Simulation summary

- titanium iridium nickel germanide Ti2IrNiGe2 (Pmn21): r2SCAN cell volume V (Z = 2) 174.7 Å³
- Ba2SrSi6N2O12 (P3): PBEsol cell volume V 306.5 Å³, number of formula units Z 1
- Sb5As3O12 (P1): PBE cell volume V (20 atoms) 404.2 Å³
- chalcopyrite ZnGeAs2 (I-42d): r2SCAN cell volume V (16 atoms) 360.5 Å³
- In3PAs2 (Imm2): PBEsol cell volume V 327.0 Å³, number of formula units Z 2
- body-centered cubic Na: optB88-vdW cell volume V 71.41 Å³, number of atoms in the cell 2, volume per atom 35.71 Å³
- Mg2BrCl3 (R-3m): r2SCAN+rVV10 cell volume V (hexagonal axes) 841.7 Å³, number of formula units Z 6
- cerium lead aluminum oxide CePbAl2O6 (R32): SevenNet-l3i5 (machine-learned potential) cell volume V (hexagonal axes) 332.3 Å³, number of atoms in the cell 30, volume per atom 11.08 Å³